DFT results

MgZnAl3 [P21/m, no. 11] by r²SCAN -> unscreened plasma energy of free electrons 7.18 eV, least unscreened plasma energy over polarisations 6.69 eV, lowest plasmon 14.08 eV, plasmonic quality −ε1/ε2 at 633 nm 1.6, sunlight absorbed by an opaque piece 15 %, daylight through a 10 nm film 11 %
La7Ni16 [I-42m] by r²SCAN -> unscreened plasma energy of free electrons 1.63 eV, lowest plasmon 10.59 eV, sunlight absorbed by an opaque piece 43 %, daylight through a 10 nm film 20 %, width of hyperbolic range 0.00 eV, mean interband ε2 from 800 to 2500 nm 41
PuZnPN [R-3m] by r²SCAN -> unscreened plasma energy of free electrons 1.44 eV, least unscreened plasma energy over polarisations 0.98 eV, lowest plasmon 16.37 eV, sunlight absorbed by an opaque piece 63 %, daylight through a 10 nm film 52 %, width of hyperbolic range 0.00 eV
BaMg3Zn [P63/mmc] by r²SCAN -> unscreened plasma energy of free electrons 3.67 eV, least unscreened plasma energy over polarisations 3.50 eV, lowest plasmon 9.61 eV, plasmonic quality −ε1/ε2 at 633 nm 0.40, sunlight absorbed by an opaque piece 36 %, daylight through a 10 nm film 26 %
Zr3Co2Rh [P4/mmm, no. 123] by r²SCAN -> unscreened plasma energy of free electrons 4.22 eV, least unscreened plasma energy over polarisations 3.17 eV, lowest plasmon 13.98 eV, sunlight absorbed by an opaque piece 45 %, daylight through a 10 nm film 28 %, width of hyperbolic range 0.00 eV
La2PtGa7 [P4mm] by r²SCAN -> unscreened plasma energy of free electrons 3.38 eV, least unscreened plasma energy over polarisations 2.38 eV, lowest plasmon 13.66 eV, plasmonic quality −ε1/ε2 at 633 nm 0.08, sunlight absorbed by an opaque piece 37 %, daylight through a 10 nm film 18 %
La2Ir3AuGa4 [P-4m2, no. 115] by r²SCAN -> unscreened plasma energy of free electrons 3.90 eV, least unscreened plasma energy over polarisations 2.62 eV, lowest plasmon 13.61 eV, plasmonic quality −ε1/ε2 at 633 nm 0.13, sunlight absorbed by an opaque piece 40 %, daylight through a 10 nm film 26 %
La3Ir4Zn4 [Immm, no. 71] by r²SCAN -> unscreened plasma energy of free electrons 3.11 eV, least unscreened plasma energy over polarisations 2.39 eV, lowest plasmon 13.29 eV, sunlight absorbed by an opaque piece 39 %, daylight through a 10 nm film 16 %, width of hyperbolic range 0.00 eV
Pd5Cu2Sn [I4/mmm, no. 139] by r²SCAN -> unscreened plasma energy of free electrons 3.93 eV, plasmonic quality −ε1/ε2 at 633 nm 0.47, sunlight absorbed by an opaque piece 36 %, daylight through a 10 nm film 28 %, width of hyperbolic range 0.00 eV, mean interband ε2 from 800 to 2500 nm 51
CaNi [Cmcm, no. 63] by r²SCAN -> unscreened plasma energy of free electrons 3.31 eV, least unscreened plasma energy over polarisations 2.60 eV, lowest plasmon 7.39 eV, plasmonic quality −ε1/ε2 at 633 nm 0.19, sunlight absorbed by an opaque piece 48 %, daylight through a 10 nm film 30 %
Cu8Au3 [C2/m, no. 12] by r²SCAN -> unscreened plasma energy of free electrons 8.05 eV, least unscreened plasma energy over polarisations 7.89 eV, plasmonic quality −ε1/ε2 at 633 nm 1.1, sunlight absorbed by an opaque piece 22 %, daylight through a 10 nm film 39 %, width of hyperbolic range 0.00 eV
MoP2 [Cmc21] by r²SCAN -> unscreened plasma energy of free electrons 2.09 eV, least unscreened plasma energy over polarisations 1.80 eV, interband onset 0.54 eV, sunlight absorbed by an opaque piece 54 %, daylight through a 10 nm film 21 %, width of hyperbolic range 0.03 eV
Ca3Al11 [Immm] by r²SCAN -> unscreened plasma energy of free electrons 4.61 eV, least unscreened plasma energy over polarisations 3.91 eV, lowest plasmon 13.75 eV, plasmonic quality −ε1/ε2 at 633 nm 0.10, sunlight absorbed by an opaque piece 32 %, daylight through a 10 nm film 13 %
TmMo6S8 [R-3] by r²SCAN -> unscreened plasma energy of free electrons 1.49 eV, least unscreened plasma energy over polarisations 0.98 eV, lowest plasmon 21.86 eV, sunlight absorbed by an opaque piece 60 %, daylight through a 10 nm film 24 %, width of hyperbolic range 0.00 eV
Sr3Pd2As3 [Cmcm, no. 63] by r²SCAN+rVV10 -> unscreened plasma energy of free electrons 2.24 eV, least unscreened plasma energy over polarisations 1.05 eV, lowest plasmon 13.42 eV, sunlight absorbed by an opaque piece 61 %, daylight through a 10 nm film 33 %, width of hyperbolic range 0.73 eV
La2Ni2Zn [Immm, no. 71] by r²SCAN -> unscreened plasma energy of free electrons 3.42 eV, least unscreened plasma energy over polarisations 2.69 eV, lowest plasmon 12.39 eV, sunlight absorbed by an opaque piece 40 %, daylight through a 10 nm film 20 %, width of hyperbolic range 0.00 eV